Calculations on LaCmO$_2$Br$_2$ [P4mm, #99] with r2SCAN+rVV10 yield an energy separation to the next valence band of the same spin of 0.00 eV.